DFT results

GaSbS4 (P2/m, no. 10) | strained cells' stresses (r2SCAN+rVV10) | longitudinal modulus, as AMSET was given it 70 GPa